{"compound": "orthorhombic intermetallic Y3Co5", "space_group": "Cmcm", "method": "PBE", "conventional cell volume [Å³]": 538.6, "number of atoms in the cell": 32}
{"compound": "orthorhombic ordered Ge0.25Sn0.625Si0.125", "space_group": "Cmm2", "method": "HSE06", "volume of the conventional unit cell [Å³]": 505.8, "number of atoms in the cell": 16}
{"compound": "rhombohedral hafnium zirconium oxide (Hf3Zr9O4)", "space_group": "R32", "method": "r2SCAN+rVV10", "volume of the conventional unit cell (hexagonal axes) [Å³]": 845.3, "number of formula units Z": 3, "volume per atom [Å³]": 17.61}
{"compound": "Yb3GaC", "space_group": "Pm-3m", "method": "r2SCAN", "volume of the unit cell [Å³]": 111.5, "number of formula units Z": 1}
{"compound": "tetragonal intermetallic Mn2CoIr9", "space_group": "P4/mmm", "method": "r2SCAN", "unit-cell volume [Å³]": 165.5, "number of formula units Z": 1, "volume per atom [Å³]": 13.79}
{"compound": "orthorhombic Na3Sm2(BO3)3", "space_group": "Ima2", "method": "r2SCAN", "unit cell volume (Z = 4) [Å³]": 787.4}
{"compound": "trigonal barium strontium zirconium oxide (BaSr2Zr3O9)", "space_group": "P-3m1", "method": "r2SCAN", "unit-cell volume [Å³]": 217.1, "number of formula units Z": 1, "volume per atom [Å³]": 14.47}
{"compound": "D022 niobium trialuminide", "method": "r2SCAN", "conventional cell volume [Å³]": 126.1, "number of formula units Z": 2}